Task: estimate the Boltzmann equation in r2SCAN result for BaCrO6Te (space group C2, monoclinic) (remark: without scattering by spins).
Answer: r2SCAN Boltzmann-transport lattice thermal conductivity anisotropy (highest/lowest direction) at 300 K 1.80, lowest directional κL at 300 K (r2SCAN) 2.22 W m-1 K-1 and Tr(κL)/3 at 300 K from DFT (r2SCAN) and the Boltzmann transport equation 3.35 W m-1 K-1

Q: What does RPBE against the same mixture relaxed again give for Hf3MgN4 (space group Pm-3m, cubic) (compare: mixture)?
A: The RPBE energy relative to the mixture of competing phases is -18 meV/atom.

Task: estimate the r²SCAN result for Cu2HgSiS4 (space group I-42m).
Answer: rms displacement of Cu along c at 298 K 0.132 Å, √⟨u_⊥c²⟩ of Cu at 298 K 0.127 Å, rms displacement of Hg along c at 298 K 0.152 Å, √⟨u_⊥c²⟩ of Hg at 298 K 0.132 Å, rms displacement of Si along c at 298 K 0.085 Å and √⟨u_⊥c²⟩ of Si at 298 K 0.084 Å

Q: What does PBEsol+SOC give for HfMn4Zr (space group F-43m, cubic) (+1% [110] uniaxial strain)?
A: The magnetic moment per atom is 0.46 Bohr magnetons per atom.

Q: What does r²SCAN give for AgAu2Ca2 (space group Immm, orthorhombic)?
A: The atomic volume is 23.5 Å³/atom.

Task: estimate the r²SCAN result for AgInO8Se2 (space group C2/m, monoclinic).
Answer: optical permittivity ε_opt 3.28, phonon contribution to the static permittivity 5.10, refractive index n 1.81, optical anisotropy Δn 0.073, optical reflectivity at photon energies below Eg 0.083 and αel 18.0 Å³ per formula unit

Q: What does r²SCAN give for B2BaNaO6Sc (space group R-3, rhombohedral)?
A: The VB1–VB2 splitting is 0.01 eV.

Task: estimate the Boltzmann equation in r2SCAN, with Sr's mass set to 152 result for B12CaN8O8Sr (space group C2, monoclinic) (temperature: 300, mass of: Sr, mass: 152.0).
Answer: off-diagonal share of the phonon thermal conductivity at 300 K from r2SCAN Boltzmann transport with one atomic species assigned a different mass 6.73 %, 4-phonon to total scattering rate ratio τ_4ph⁻¹/τ_tot⁻¹ for heat-carrying modes with one element's mass rescaled (phonon BTE, r2SCAN, 300 K) 14.3 %, mean free path Λ50 at which the normalized cumulative κ_lat reaches 0.5 (r²SCAN BTE, one element's mass modified, T = 300 K) 10.2 nm, a-axis lattice thermal conductivity κ_lat at 300 K with mass substitution on one element (r2SCAN, phonon BTE) 4.32 W m-1 K-1, phonon thermal conductivity along the b axis at T = 300 K from r²SCAN Boltzmann transport calculations with the mass of one atomic species modified 17.02 W m-1 K-1 and c-axis lattice thermal conductivity at 300 K from the Boltzmann transport equation in r2SCAN with the atomic mass of one element altered 2.24 W m-1 K-1

Task: estimate the r2SCAN+rVV10 result for amorphous arsenic-tellurium-selenium (19 at.% As, 34 at.% Te and 47 at.% Se) (remark: a learned potential made the glass).
Answer: mass density 4.92 g cm⁻³

Q: What does PBEsol+DMFT at 600 K with a fixed double counting give for Bi4CoLa2 (space group P-4m2, tetragonal) (double counting: fixed, kelvin: 600)?
A: The magnetic-ion character at the poorer band edge in DMFT, set to 0 if gapless or if a wide band determines the gap is 0.00 %.

Q: What does r²SCAN give for Fe4Al3 (space group I4/mmm)?
A: The shear modulus is 75 GPa and the elastic modulus (E) is 192 GPa.

Task: estimate the r²SCAN result for CoNiV2 (space group P4/mmm, tetragonal).
Answer: maximum integrated spin magnetization within an atomic sphere 1.04 μB

Task: estimate the HSE result for the tetragonal AgInS2(110)/tetragonal AgAlSe2(110) heterojunction, fit 3 (remark: this method missed its lab check).
Answer: valence-band offset (AgInS2 minus AgAlSe2) -0.20 eV and conduction-band offset (AgInS2 minus AgAlSe2) -1.05 eV

Q: What does r²SCAN give for NbPd8Ta3 (space group C2/m, monoclinic)?
A: The lowest zone-center optical phonon frequency (negative if imaginary) is 94.31 cm⁻¹.

Task: estimate the PBE0 result for Ba2LaO6Sb (space group Fm-3m, cubic).
Answer: calculated energy gap 6.63 eV

Task: estimate the r²SCAN result for ZrSnGe (space group Immm).
Answer: ρ 6.91 g cm⁻³, energy relative to competing phases 106 meV/atom, cohesive energy per atom 4.75 eV atom⁻¹ and DOS(EF) 0.39 per eV per atom

Q: What does r²SCAN give for Mg4NaSn2 (space group P4_2/mnm, tetragonal)?
A: The shear modulus is 19 GPa and the elastic modulus (E) is 49 GPa.

Task: estimate the HSE result for BaFe2O6Sr2 (space group I4/mmm, tetragonal).
Answer: calculated minimum vertical gap between the valence and conduction bands 3.13 eV

Q: What does HSE06 + spin-orbit coupling give for holes in Sb2SiTe4 (space group R-3m)?
A: The maximum S²σ/τ at 300 K is 23 ×10¹⁰ W/(m K² s).

Task: estimate the r2SCAN+rVV10 result for a monoclinic Sr2B2O5(001)/tetragonal ZrO2(001) stack, fit 2.
Answer: ideal work of separation 1.13 J m-2, minimum distance across the interface d_min 2.21 Å and interface dipole potential step ΔV -2.76 eV

Task: estimate the r²SCAN result for La3O12Sc4Y (space group Pm, monoclinic).
Answer: mean La Bader volume 17.9 Å3, mean Y Bader volume 12.9 Å3, mean Sc Bader volume 8.1 Å3 and mean O Bader volume 13.5 Å3

Task: estimate the r2SCAN+rVV10 result for Ni2TiS3 (space group P21/m).
Answer: Ni 3d partial density of states at the Fermi level per eV per Ni atom 0.69, Ti 3d partial density of states at the Fermi level per eV per Ti atom 0.33 and S 3p partial density of states at the Fermi level per eV per S atom 0.30

Task: estimate the r²SCAN result for SnTbZn (space group P6_3/mmc, hexagonal).
Answer: critical temperature Tc (Coulomb pseudopotential μ* = 0.10, 4f moments excluded) 0.00 K and critical temperature Tc (Coulomb pseudopotential μ* = 0.16, 4f moments excluded) 0.00 K

Task: estimate the GGA-PBEsol result for columbium (Nb) (-1.5% [001] uniaxial strain).
Answer: ρλ perpendicular to the c-axis 3.854 10⁻¹⁶ Ω m², ρλ product along [001] 3.747 10⁻¹⁶ Ω m², energy difference ΔE with respect to the unstrained lattice 2.094 meV/atom and σ (uniaxial, tension positive) -2.389 GPa

Task: estimate the r²SCAN result for the (010) surface of Li2Nd2Si3 (space group Cmcm) (ending in 2 Li over Si and, on the other side, ending in Nd over 2 Si).
Answer: average surface energy 1.31 J m-2 and mean surface stress (fxx + fyy)/2 (tension positive) 0.8 N/m

Task: estimate the r²SCAN result for lanthanum tantalum oxynitride (LaTaON2) (space group Pmc2_1, orthorhombic).
Answer: shear modulus 100 GPa, elastic modulus (E) 253 GPa, negative ratio of transverse to axial strain 0.26, ρ 9.06 g cm⁻³, bulk modulus (K) 169 GPa and elastic anisotropy (universal index) 0.52

Task: estimate the r2SCAN+rVV10 result for Ba2SnTe4 (space group P2_1/c, monoclinic).
Answer: enthalpy of formation -1.30 eV atom⁻¹

Q: What does HSE06 + spin-orbit coupling give for holes in Li4TaNb3O12 (space group R3)?
A: The maximum S²σ/τ at 300 K is 16 ×10¹⁰ W/(m K² s), the maximum S²σ/τ at 600 K is 28 ×10¹⁰ W/(m K² s) and the maximum S²σ/τ at 900 K is 30 ×10¹⁰ W/(m K² s).

Task: estimate the strained cells' levels (r2SCAN, without spin-orbit coupling) result for HgMgTe2 (space group I-42d, tetragonal) (temperature: 600, bands: hse06, carriers: holes, doping: 19).
Answer: hole deformation potential Ξh 1.0 eV

Task: estimate the r²SCAN result for SrCuAsSe3 (space group P21/m).
Answer: bulk modulus (K) 42.9 GPa

Q: What does HSE give for Nb incorporated on the Zr sublattice (Nb_Zr) in Ba2O6TiZr (space group Fm-3m, cubic)?
A: The (0/1+) CTL above the VBM is 3.75 eV and the (0/1+) CTL below the CBM is 0.11 eV.

Q: What does r²SCAN give for CuCo4GaS8 (space group F-43m)?
A: The low-frequency dielectric constant is 14.6.